With HSE06+D3, we obtain for a two-dimensional structure of BiSBr (P2_1/m, no. 11) (number of layers: 5) a calculated band gap of 2.17 eV. When bulk BiSBr (Pnma) is measured, the optical gap is 1.96 eV (optical absorption).
Calculations on LiCa2BiSe4 (P2/m) with r2SCAN+rVV10 yield a calculated band gap of 1.88 eV.